Crystal & Symmetry & System & Method & Remark & Result \\
\hline
SnSbBS₄ & P2₁, no. 4 & - & r²SCAN + SOC & - & σ/τ (undoped, 900 K) 0.00013 ×10¹⁸ per Ω m s \\
Cd4Hg2S3Te3 & P1 & neutral Te-on-Cd antisite (site 2 of 4), 24-atom cell, from the pure elements & PBEsol+D3(BJ) & doubtful: it includes the strain energy of another functional's geometry & formation energy 2.2 eV \\